DFT results

r2SCAN+U run on YCo2CmO6 (Pmc21, no. 26) finished: V_zz(Y) = -6.42 ×10²¹ V/m², η_Q(Y) = 0.14, V_zz(Co) = 1.82 ×10²¹ V/m², η_Q(Co) = 0.88, magnitude of e²qQ/h at the Co site = 18.5 MHz, highest-frequency Co NQR line = 3.64 MHz
r2SCAN meta-GGA run on AuScO3 (Cmmm) finished: V_zz(Sc) = 8.92 ×10²¹ V/m², η_Q(Sc) = 0.52, magnitude of e²qQ/h at the Sc site = 47.5 MHz, highest-frequency Sc NQR line = 9.89 MHz
r2SCAN meta-GGA run on B4MoPu (Pbam, no. 55) finished: V_zz(Mo) = -3.61 ×10²¹ V/m², η_Q(Mo) = 0.39, magnitude of e²qQ/h at the Mo site = 1.92 MHz, highest-frequency Mo NQR line = 0.560 MHz
r2SCAN meta-GGA run on HfY (P-6m2, no. 187) finished: V_zz(Y) = -1.08 ×10²¹ V/m², η_Q(Y) = 0.00, V_zz(Hf) = 21.8 ×10²¹ V/m², η_Q(Hf) = 0.00, magnitude of e²qQ/h at the Hf site = 1774 MHz, highest-frequency Hf NQR line = 380 MHz
r2SCAN meta-GGA run on AuCa2Si3Zn4 (P-4m2, no. 115) finished: V_zz(Ca) = -1.04 ×10²¹ V/m², η_Q(Ca) = 0.90, magnitude of e²qQ/h at the Ca site = 1.02 MHz, highest-frequency Ca NQR line = 0.200 MHz
r2SCAN meta-GGA run on CoGaLa5 (C2/c, no. 15) finished: V_zz(Co) = 12.8 ×10²¹ V/m², η_Q(Co) = 0.16, magnitude of e²qQ/h at the Co site = 130 MHz, highest-frequency Co NQR line = 27.7 MHz, V_zz(Ga) = 3.77 ×10²¹ V/m², η_Q(Ga) = 0.27
r2SCAN meta-GGA run on MoO5PbRb (C2/c, no. 15) finished: V_zz(Mo) = 2.37 ×10²¹ V/m², η_Q(Mo) = 0.01, magnitude of e²qQ/h at the Mo site = 1.26 MHz, highest-frequency Mo NQR line = 0.377 MHz
r2SCAN+rVV10 run on C7H10OS4Si (P-1, no. 2) finished: V_zz(Si) = -1.52 ×10²¹ V/m², η_Q(Si) = 0.38, V_zz(O) = -12.4 ×10²¹ V/m², η_Q(O) = 0.26, magnitude of e²qQ/h at the O site = 7.68 MHz, highest-frequency O NQR line = 2.27 MHz
r2SCAN+rVV10 run on AlBiK2Te4 (I-42m, no. 121) finished: V_zz(Te) = -30.7 ×10²¹ V/m², η_Q(Te) = 0.53
r2SCAN+rVV10 run on Pt2RbTe3 (R-3m, no. 166) finished: V_zz(Rb) = -2.84 ×10²¹ V/m², η_Q(Rb) = 0.00, magnitude of e²qQ/h at the Rb site = 9.17 MHz, highest-frequency Rb NQR line = 4.59 MHz, V_zz(Te) = -15.8 ×10²¹ V/m², η_Q(Te) = 0.24
r2SCAN+rVV10 run on SbAs3Te6 (P21/m) finished: V_zz(Sb) = 8.15 ×10²¹ V/m², η_Q(Sb) = 0.86, magnitude of e²qQ/h at the Sb site = 107 MHz, highest-frequency Sb NQR line = 28.9 MHz
r2SCAN meta-GGA run on GeSiTa (P3212, no. 153) finished: V_zz(Ta) = 6.00 ×10²¹ V/m², η_Q(Ta) = 0.58, magnitude of e²qQ/h at the Ta site = 460 MHz, highest-frequency Ta NQR line = 95.1 MHz, V_zz(Ge) = -7.88 ×10²¹ V/m², η_Q(Ge) = 0.49